{"compound": "Zr2S3", "space_group": "C2/m", "method": "r2SCAN", "bulk resistivity times mean free path along the axis where the product is largest [×10⁻¹⁶ Ω m²]": 24.6}
{"compound": "La2Pd4GaSb3", "space_group": "P-4m2", "method": "r2SCAN", "bulk resistivity times mean free path along the axis where the product is largest [×10⁻¹⁶ Ω m²]": 27.6}
{"compound": "Y3Sc4Se8", "space_group": "C2/m, No. 12", "method": "r2SCAN", "bulk resistivity times mean free path along the axis where the product is largest [×10⁻¹⁶ Ω m²]": 19.4}
{"compound": "Sr2AuZn4Ge3", "space_group": "P-4m2, No. 115", "method": "r2SCAN", "bulk resistivity times mean free path along the axis where the product is largest [×10⁻¹⁶ Ω m²]": 48.7}
{"compound": "TiRu3P2", "space_group": "Pmc21, No. 26", "method": "r2SCAN", "bulk resistivity times mean free path along the axis where the product is largest [×10⁻¹⁶ Ω m²]": 65.8}
{"compound": "Ba2Pt2GaSn3", "space_group": "Cm, No. 8", "method": "r2SCAN", "bulk resistivity times mean free path along the axis where the product is largest [×10⁻¹⁶ Ω m²]": 33.8}
{"compound": "Sr2MgPd2Zn", "space_group": "Ibam, No. 72", "method": "r2SCAN", "bulk resistivity times mean free path along the axis where the product is largest [×10⁻¹⁶ Ω m²]": 50.9}
{"compound": "La2Pd2Ga", "space_group": "C2/m, No. 12", "method": "r2SCAN", "bulk resistivity times mean free path along the axis where the product is largest [×10⁻¹⁶ Ω m²]": 31.3}
{"compound": "Y3PdTe2", "space_group": "C2/m, No. 12", "method": "r2SCAN+rVV10", "bulk resistivity times mean free path along the axis where the product is largest [×10⁻¹⁶ Ω m²]": 40.5}
{"compound": "Fe2Rh5Pt5", "space_group": "C2/m, No. 12", "method": "r2SCAN", "bulk resistivity times mean free path along the axis where the product is largest [×10⁻¹⁶ Ω m²]": 18.7}
{"compound": "ScRh2Al", "space_group": "P4/mmm, No. 123", "method": "r2SCAN", "bulk resistivity times mean free path along the axis where the product is largest [×10⁻¹⁶ Ω m²]": 43.2}
{"compound": "ScMo", "space_group": "Imma, No. 74", "method": "r2SCAN", "bulk resistivity times mean free path along the axis where the product is largest [×10⁻¹⁶ Ω m²]": 24.6}